Calculations on cubic Nb4Mn4Ni4Tl3Ga in No. 215 with LDA (remark: not the ground state; doubtful) yield a volume of the unit cell (Z = 1) of 223.7 Å³.

With PBEsol, we obtain for tetragonal Cs2AuI in No. 123 a volume of the unit cell of 165.3 Å³ and a number of formula units Z of 1.

Calculations on SrSnO3 in Cmcm with SevenNet-l3i5 (machine-learned potential) yield a volume of the unit cell of 275.8 Å³ and a number of atoms in the cell of 20.

Calculations on orthorhombic sodium metasilicate in No. 36 with r2SCAN yield a volume of the unit cell of 304.1 Å³ and a number of formula units Z of 4.

Calculations on CuAgAs2O4 in P1 with MACE-MPA-0 (machine-learned potential) yield a volume of the unit cell of 135.4 Å³, a number of atoms in the cell of 8 and a volume per atom of 16.93 Å³.

Calculations on tetragonal gallium vanadate in No. 82 with r2SCAN yield a volume of the unit cell of 232.6 Å³ and a number of formula units Z of 2.

With r2SCAN+U, we obtain for monoclinic Rb3NiO3 in No. 12 a volume of the unit cell of 551.3 Å³ and a number of formula units Z of 4.

Calculations on tetragonal silver iodide with GFN1-xTB (tight binding) (remark: doubtful: it relaxed to a cell whose proportions differ from the given one's by over 8%) yield a volume of the unit cell of 125.6 Å³, a number of formula units Z of 2 and a volume per atom of 31.39 Å³.

With HSE06, we obtain for tetragonal CrFe2Al in No. 123 a volume of the unit cell (Z = 1) of 43.23 Å³.

Calculations on tetragonal Cu8O3S in No. 111 with MACE-MPA-0 (machine-learned potential) yield a volume of the unit cell of 174.6 Å³, a number of atoms in the cell of 12 and a volume per atom of 14.55 Å³.

Calculations on monoclinic Hf2ZrNbO8 in No. 12 with r2SCAN yield a volume of the unit cell (Z = 2) of 297.5 Å³ and a volume per atom of 12.40 Å³.

Calculations on monoclinic Au2O2(SO4) in No. 7 with r2SCAN yield a volume of the unit cell of 242.6 Å³, a number of formula units Z of 2 and a volume per atom of 13.48 Å³.